intermetallic TcIr3 in P63/mmc by r2SCAN -> cell volume 113.0 Å³, number of formula units Z 2
Ni16O15(OH)2 in P-3m1 by r²SCAN+U+rVV10 -> cell volume (70 atoms) 617.4 Å³, volume per atom 8.820 Å³
Al32As31I in P-43m by r²SCANh -> cell volume 1468 Å³, number of formula units Z 1
GeSiC2 in P3m1 by PET-OMat-S+D3(BJ) (machine-learned potential) -> cell volume (8 atoms) 88.62 Å³
thallium manganese chloride Tl3MnCl5 in I4/mcm by HISS -> cell volume 1059 Å³, number of atoms in the cell 36
α-NaFeO2 in R-3m by r²SCAN+U -> cell volume (hexagonal axes) 127.4 Å³, number of formula units Z 3
ZrPd5 in F-43m by PET-OMat-S (machine-learned potential) -> cell volume 398.7 Å³, number of formula units Z 4
barium samarium zinc oxide BaSm2ZnO5 in Pnma by HSE06 -> cell volume (Z = 4) 524.9 Å³, volume per atom 14.58 Å³